trigonal Pb<sub>2</sub>Hg<sub>2</sub>Se<sub>3</sub>Te (P3m1)
functional: PET-OMat-S (machine-learned potential)
cell volume V: 259.4 Å³
number of formula units Z: 1

triclinic InIrO (P-1)
functional: r2SCAN
cell volume V (72 atoms): 1050 Å³

h-scandium(III) nitride (P6<sub>3</sub>/mmc)
functional: PBEsol
cell volume V: 52.56 Å³
number of atoms in the cell: 4

orthorhombic CoFe<sub>5</sub> (Amm2)
functional: PBEsol
remark: doubtful
cell volume V (Z = 2): 118.7 Å³

hexagonal RuCoNi<sub>2</sub> (P-6m2)
functional: PET-OMat-S (machine-learned potential)
cell volume V: 47.04 Å³
number of formula units Z: 1
volume per atom: 11.76 Å³

trigonal magnesium selenide (P3m1)
functional: r2SCAN+D3(BJ)+SOC
cell volume V: 310.3 Å³
number of formula units Z: 6

IrAl5 (Pmmm)
functional: PET-OMAD-S (machine-learned potential)
cell volume V: 89.48 Å³
number of formula units Z: 1

CaMg2As2 (P-3m1)
functional: PET-MAD-S 1.6 (machine-learned potential)
cell volume V (Z = 1): 116.6 Å³